Computed values

## Ba₂TiVS₆ [C2/m]
r2SCAN meta-GGA results
calculated smallest direct gap: 0.13 eV

## Ca[B(OH)₄]₂ (calcium metaborate tetrahydrate) [P1̄]
HSE06 hybrid DFT results
calculated smallest direct gap: 7.83 eV
bandgap calculated with spin–orbit coupling (SOC): 7.74 eV

## GdTi2O5 [Pbam]
HSE06 hybrid DFT results
calculated smallest direct gap: 1.76 eV

## ZrNF [R-3m]
HSE06 hybrid DFT results
calculated smallest direct gap: 3.19 eV
bandgap calculated with spin–orbit coupling (SOC): 3.19 eV